DFT results

formula, space group, functional, result
orthorhombic Zn6SeTe5, Cmmm, PBEsol, volume of the conventional unit cell 528.5 Å³; number of atoms in the cell 24
AlB3P4, R3m, PET-OMat-S (machine-learned potential), unit cell volume (hexagonal axes) 328.0 Å³; number of atoms in the cell 24